Simulation summary

HfSeS (C2/m); r²SCAN+rVV10; atomic volume: 24.6 Å³/atom
NiSbAsO6 (P-31c); r²SCAN+U; bulk elastic modulus: 161 GPa
TiGe (Pnma); r²SCAN+rVV10; net magnetic moment μ: 0.00 μB per atom
ordered Sc0.25Ga0.25Al0.5N (P3m1), at 6 GPa; PET-OMat-S (machine-learned potential); κl,avg (300 K): 69.42 W/mK; phonon thermal conductivity κph in the plane normal to c at 300 K: 88.56 W/mK; phonon thermal conductivity along the c-axis at 300 K: 31.14 W/mK; mean κ_lat of the monoisotopic crystal at T = 300 K: 71.11 W/mK